{"formula": "Ca2SnGeP4", "sg": "I-4, #82", "xc": "PET-MAD-S 1.6 (machine-learned potential)", "conventional cell volume [Å³]": 400.9, "number of atoms in the cell": 16}
{"formula": "HfTiGe", "sg": "P-62m, #189", "xc": "r2SCAN meta-GGA", "conventional cell volume (9 atoms) [Å³]": 158.9}
{"formula": "LuSc3In4", "sg": "I4/mmm, #139", "xc": "r2SCAN+SOC", "conventional cell volume (Z = 2) [Å³]": 365.3}
{"formula": "V3S2", "sg": "I4/mmm, #139", "xc": "rev-vdW-DF2", "conventional cell volume (Z = 2) [Å³]": 147.0, "volume per atom [Å³]": 14.70}
{"formula": "AuAt", "sg": "F-43m, #216", "xc": "r2SCAN+rVV10", "conventional cell volume [Å³]": 286.5, "number of formula units Z": 4, "volume per atom [Å³]": 35.81}
{"formula": "SrHCl", "sg": "P4/nmm", "xc": "PBEsol+D3", "conventional cell volume [Å³]": 110.0, "number of formula units Z": 2}
{"formula": "Zn5Ga3", "sg": "R-3m, #166", "xc": "PET-OMAD-S (machine-learned potential)", "conventional cell volume (hexagonal axes, Z = 3) [Å³]": 373.7}
{"formula": "HgZn4S5", "sg": "R3m, #160", "xc": "Stillinger-Weber (force field)", "conventional cell volume (hexagonal axes) [Å³]": 624.0, "number of formula units Z": 3}
{"formula": "Zn8S7Se", "sg": "Pm, #6", "xc": "Stillinger-Weber (force field)", "conventional cell volume [Å³]": 324.1, "number of formula units Z": 1, "volume per atom [Å³]": 20.26}
{"formula": "PbSnAs2", "sg": "R3m, #160", "xc": "PET-OMAD-S+D3(BJ) (machine-learned potential)", "conventional cell volume (hexagonal axes) [Å³]": 377.9, "number of atoms in the cell": 12, "volume per atom [Å³]": 31.49}
{"formula": "Zr4PdAu", "sg": "P4/mmm, #123", "xc": "HISS", "conventional cell volume [Å³]": 123.6, "number of atoms in the cell": 6}
{"formula": "CsRb2PO4", "sg": "I-42m", "xc": "r2SCAN meta-GGA", "conventional cell volume (16 atoms) [Å³]": 328.8}
{"formula": "W3Se4", "sg": "R-3, #148", "xc": "r2SCAN+rVV10", "conventional cell volume (hexagonal axes) [Å³]": 894.6, "number of atoms in the cell": 42}
{"formula": "LaMnFeGe2", "sg": "I-4m2", "xc": "PET-OMat-S (machine-learned potential)", "conventional cell volume (10 atoms) [Å³]": 181.3, "volume per atom [Å³]": 18.13}
{"formula": "LiAuS2", "sg": "C2/c, #15", "xc": "PBE+D4", "remark": "doubtful: it relaxed to a cell whose proportions differ from the given one's by over 8%", "conventional cell volume (Z = 4) [Å³]": 286.1}
{"formula": "LiAlMo4O8", "sg": "F-43m, #216", "xc": "r2SCAN+U", "conventional cell volume [Å³]": 644.6, "number of atoms in the cell": 56}
{"formula": "Fe3Co2Mn", "sg": "Cmmm, #65", "xc": "DFT (PBE)", "conventional cell volume (Z = 2) [Å³]": 137.6}
{"formula": "VPd2Ag", "sg": "Fmmm, #69", "xc": "PET-OMat-S (machine-learned potential)", "conventional cell volume [Å³]": 245.8, "number of formula units Z": 4}
{"formula": "Hf2ZrSe3Te3", "sg": "P31m, #157", "xc": "r2SCAN+D3(BJ)", "conventional cell volume [Å³]": 253.0, "number of formula units Z": 1}
{"formula": "ZrMoS4", "sg": "P-6m2", "xc": "GFN1-xTB (tight binding)", "remark": "doubtful: it relaxed to a cell whose proportions differ from the given one's by over 8%", "conventional cell volume [Å³]": 116.8, "number of atoms in the cell": 6, "volume per atom [Å³]": 19.46}
{"formula": "RuSi2", "sg": "Fm-3m, #225", "xc": "DFT (PBE)", "conventional cell volume [Å³]": 183.7, "number of formula units Z": 4}
{"formula": "WN", "sg": "P63/mmc", "xc": "PET-OMat-S (machine-learned potential)", "conventional cell volume [Å³]": 41.07, "number of atoms in the cell": 4}
{"formula": "HfZrSn2S8", "sg": "I-4m2, #119", "xc": "PET-MAD-S 1.6 (machine-learned potential)", "conventional cell volume [Å³]": 570.1, "number of formula units Z": 2}
{"formula": "CaAg2La", "sg": "Fm-3m, #225", "xc": "r2SCAN+D4", "conventional cell volume (Z = 4) [Å³]": 415.7}